First-principles data

According to r²SCAN, orthorhombic SrAg3Zn2 (Cmcm) has a hyperbolic spectral bandwidth Δ(ħω) of 0.00 eV and an average interband ε₂ between 800 and 2500 nm of 41.

According to r²SCAN, Sc2GeSe (Pmmn) has a D(EF) of 0.15 per eV per atom.

According to r2SCAN+rVV10, a film of Pd(111) on In4Se3(010) (remark: this method failed a lab check: work of separation) has a work of separation (WoS) of 1.69 J m⁻².

According to r²SCAN, orthorhombic EuPdTl2 (Cmcm) has a minimum Pd–Tl interatomic distance of 2.88 angstrom and a minimum Eu–Pd interatomic distance of 3.10 angstrom.